DFT results

Within r2SCAN+D3(BJ), NS₂ [P4₂nm, tetragonal] is found to have a unit-cell volume (24 atoms) of 464.8 Å³.

RuRh [Pmma, orthorhombic] was studied in PET-OMat-S (machine-learned potential), where its unit-cell volume equals 55.62 Å³ and its number of atoms in the cell equals 4.

Within DFT-r2SCAN, Zr₄MnPd₃ [P4/mmm, tetragonal] is found to have a unit-cell volume (Z = 1) of 148.4 Å³.

Within DFT-PBE, wurtzite BAs [P63mc] is found to have a unit-cell volume of 55.79 Å³ and a number of formula units Z of 2.

Zr₂Nb₅ [R3̄m, rhombohedral] was studied in DFT-PBEsol, where its unit-cell volume (hexagonal axes, 21 atoms) equals 390.8 Å³ and its volume per atom equals 18.61 Å³.

Within DFT-HSE06, In₄P₂NSb [P3m1, trigonal] is found to have a unit-cell volume of 199.9 Å³ and a number of atoms in the cell of 8.

Within DFT-r2SCAN, CdZn5S6 [R3m] is found to have a unit-cell volume (hexagonal axes, 36 atoms) of 736.6 Å³.

NbPd [P4/mmm, tetragonal] was studied in DFT-r2SCAN, where its unit-cell volume equals 32.20 Å³ and its number of formula units Z equals 1.

C₂N₂S₂Se [Pnma, orthorhombic] was studied in rVV10, where its unit-cell volume (Z = 4) equals 535.9 Å³.

Within r2SCAN+rVV10, Cs2K3NaI6 [C2/m] is found to have a unit-cell volume of 1100 Å³ and a number of formula units Z of 2.

Within r2SCAN+D4, MoO₃·H₂O [Cc, monoclinic] is found to have a unit-cell volume (28 atoms) of 289.2 Å³.

Within DFT-r2SCAN, Cu [Fm-3m] is found to have a unit-cell volume (4 atoms) of 45.94 Å³.

Within DFT-PBEsol, Pt₃AuSn₈ [R3̄, rhombohedral] is found to have a unit-cell volume (hexagonal axes, Z = 3) of 842.8 Å³.

Hf6ZrC7 [R-3m] was studied in DFT-PBEsol, where its unit-cell volume (hexagonal axes, 42 atoms) equals 518.5 Å³.

Within SevenNet-l3i5 (machine-learned potential), ScGaAl₂O₆ [R3, rhombohedral] is found to have a unit-cell volume (hexagonal axes) of 295.3 Å³ and a number of atoms in the cell of 30.

Ga₈Bi₃Sb₅ [P4̄, tetragonal] was studied in r2SCAN+rVV10, where its unit-cell volume (16 atoms) equals 472.8 Å³ and its volume per atom equals 29.55 Å³.

Within DFT (LDA), B2 cesium bromide is found to have a unit-cell volume of 70.51 Å³ and a number of atoms in the cell of 2.

RbAgO [I4/mmm, tetragonal] was studied in DFT-PBEsol, where its unit-cell volume equals 572.3 Å³, its number of atoms in the cell equals 24 and its volume per atom equals 23.84 Å³.

CdAs₂ (cadmium diarsenide) [P4₃2₁2, tetragonal] was studied in PET-OMAD-S+D3(BJ) (machine-learned potential), where its unit-cell volume equals 625.0 Å³ and its number of atoms in the cell equals 24.

Within r2SCAN+rVV10, Hf2In3CCl2 [P-3m1] is found to have a unit-cell volume (Z = 2) of 343.8 Å³.

Within DFT-HSE06, Si₅C₂Ge₂Sn [R3m, rhombohedral] is found to have a unit-cell volume (hexagonal axes) of 523.9 Å³ and a number of formula units Z of 3.

Cd₅S₂Se₂Te [R3m, rhombohedral] was studied in vdW-DF-C09, where its unit-cell volume (hexagonal axes) equals 845.9 Å³ and its number of formula units Z equals 3.

Within vdW-DF-C09, Sc₃CuO [Pm3̄m, cubic] is found to have a unit-cell volume (Z = 1) of 78.68 Å³.

Within GFN1-xTB (tight binding), wurtzite indium nitride is found to have a unit-cell volume of 69.66 Å³ and a number of formula units Z of 2.

Within DFT-r2SCAN, Zr₅Pb₃O [P6₃/mcm, hexagonal] is found to have a unit-cell volume (Z = 2) of 369.2 Å³.

KLi₆RhO₆ [R3̄m, rhombohedral] was studied in DFT-r2SCAN, where its unit-cell volume (hexagonal axes) equals 405.3 Å³, its number of formula units Z equals 3 and its volume per atom equals 9.650 Å³.

Within DFT-r2SCAN, Li₃P (lithium phosphide) [Fm3̄m, cubic] is found to have a unit-cell volume of 209.1 Å³ and a number of formula units Z of 4.

Within DFT-PBEsol, SrPd2As2P2 [Immm] is found to have a unit-cell volume (14 atoms) of 291.3 Å³.

Within HSEsol+SOC, Zr₄TaC₅ [I4/m, tetragonal] is found to have a unit-cell volume (20 atoms) of 244.9 Å³.

Ga(NH₃)F₂ [P1, triclinic] was studied in r2SCAN+D4, where its unit-cell volume equals 152.0 Å³ and its number of formula units Z equals 2.

Within MACE-MPA-0 (machine-learned potential), B4NPAs2 [P-4m2] (remark: doubtful: it relaxed to a cell whose proportions differ from the given one's by over 8%) is found to have a unit-cell volume (8 atoms) of 90.36 Å³.

Within DFT-r2SCAN, Pd₈Ga [I4/mmm, tetragonal] is found to have a unit-cell volume of 268.2 Å³ and a number of atoms in the cell of 18.